Computed values

When BaSr$_{3}$Pd [Pm$\bar{3}$m, No. 221] is calculated with DFT-LDA (remark: doubtful: the cell isn't fully relaxed), the heat of formation is -0.22 eV per atom.